DFT results

We ran r2SCAN+U on KVO(PO4) [Pna21] and found that its other spins edge below the valence band top is 1.39 eV and its other spins edge above the conduction band bottom is 0.82 eV.

When Pb2CeCrO6 [#14] is calculated with r2SCAN+U, the other spins edge below the valence band top is 0.29 eV and the other spins edge above the conduction band bottom is 1.32 eV.